DFT results

InGaP2 (space group P-4m2) by MS2 -> volume of the unit cell 182.0 Å³, number of formula units Z 2
Ti3Fe2Co (space group P4/mmm) by DFT (r2SCAN) -> unit-cell volume 78.90 Å³, number of atoms in the cell 6, volume per atom 13.15 Å³
VMnAlC (space group P-6m2) by MACE-MPA-0 (machine-learned potential) -> conventional cell volume (Z = 2) 92.78 Å³
Zr3Ti2PtSn3 (space group P63/mcm) by DFT (r2SCAN) -> unit cell volume (18 atoms) 370.1 Å³, volume per atom 20.56 Å³
AuAg3In (space group Cm) by DFT-PBE -> unit cell volume 192.7 Å³, number of formula units Z 2
Ca3PdGe3 (space group Cmcm) by r2SCAN+rVV10 -> volume of the conventional unit cell (28 atoms) 621.0 Å³
bcc Nd by DFT (r2SCAN) -> unit cell volume 71.70 Å³, number of atoms in the cell 2, volume per atom 35.85 Å³
SnPSe3 (space group P2_1/c) by DFT-PBE -> conventional cell volume (Z = 4) 544.6 Å³
Y2ScRh3 (space group P4/mmm) by r2SCAN+SOC -> volume of the conventional unit cell 112.7 Å³, number of atoms in the cell 6, volume per atom 18.78 Å³
MnTiAsSb (space group P3m1) by MACE-MPA-0 (machine-learned potential) -> conventional cell volume (4 atoms) 75.60 Å³, volume per atom 18.90 Å³
ordered AlAs0.25Sb0.75 (space group I-42m) by DFT (r2SCAN) -> volume of the conventional unit cell 443.8 Å³, number of atoms in the cell 16, volume per atom 27.74 Å³
AlV3O6 (space group R3) by SevenNet-0 (machine-learned potential) -> cell volume V (hexagonal axes, Z = 3) 308.0 Å³, volume per atom 10.27 Å³
V3CrAl2C2 (space group P3m1) by DFT (r2SCAN) -> unit-cell volume (8 atoms) 93.92 Å³, volume per atom 11.74 Å³
In4N2PAs (space group Pmm2) by PET-MAD-S 1.6 (machine-learned potential) -> cell volume 165.8 Å³, number of atoms in the cell 8
SnWO5 (space group I4mm) by DFT (r2SCAN) -> cell volume V (14 atoms) 258.9 Å³
β-Li3PO4 (space group Pmn21) by PET-OMAD-S (machine-learned potential) -> conventional cell volume 154.5 Å³, number of atoms in the cell 16
K2HfZr3O9 (space group R3m) by DFT (r2SCAN) -> unit-cell volume (hexagonal axes) 684.5 Å³, number of formula units Z 3
Cu2MnIn (space group Fm-3m) by revTPSS -> conventional cell volume 226.1 Å³, number of atoms in the cell 16
Ca3Hg2P4 (space group C2/m) by PET-OMAD-S (machine-learned potential) -> unit cell volume 384.1 Å³, number of atoms in the cell 18
NiPbBr6 (space group R-3) by DFT (r2SCAN) -> unit cell volume (hexagonal axes, 24 atoms) 689.3 Å³
MgCu4In (space group F-43m) by DFT (r2SCAN) -> volume of the conventional unit cell 341.4 Å³, number of atoms in the cell 24
MgHfF6 (space group P-31c) by SevenNet-0 (machine-learned potential) -> conventional cell volume (Z = 2) 231.1 Å³
AuNiPdSb (space group P3m1) by DFT-PBEsol -> conventional cell volume (4 atoms) 73.68 Å³
Ti35V (space group P-6m2) by DFT (r2SCAN) -> cell volume (Z = 1) 620.6 Å³
NiHfF7 (space group P212121) by r2SCAN+rVV10 -> volume of the unit cell 428.8 Å³, number of atoms in the cell 36, volume per atom 11.91 Å³
Ca2YAgAu2In3 (space group Amm2) by DFT (r2SCAN) -> cell volume (Z = 2) 419.9 Å³
MgZnSSe (space group P6_3mc) by DFT (r2SCAN) -> unit cell volume 181.7 Å³, number of formula units Z 2
ordered ThSi0.5Ge0.5 (space group Pmc2_1) by DFT-PBEsol -> volume of the conventional unit cell 193.5 Å³, number of atoms in the cell 8, volume per atom 24.19 Å³
ZnSiN2 (space group R3m) by MACE-MPA-0+D3(BJ) (machine-learned potential) -> unit cell volume (hexagonal axes) 127.1 Å³, number of atoms in the cell 12, volume per atom 10.59 Å³
CoCuAl (space group F-43m) by EAM (force field) -> cell volume V (Z = 4) 184.1 Å³
K2PtS2 (space group Immm) by r2SCAN+SOC -> cell volume V 241.8 Å³, number of formula units Z 2
cubic GeTe by PET-MAD-S 1.6 (machine-learned potential) -> volume of the unit cell 213.2 Å³, number of formula units Z 4